compound & symmetry & case & theory & frequency below which heat is carried (50%) [cm-1] & frequency below which heat is carried (90%) [cm-1] \\
\hline
ZnF3 & R-3c & at 300 K & r2SCAN meta-GGA & 69 & 274 \\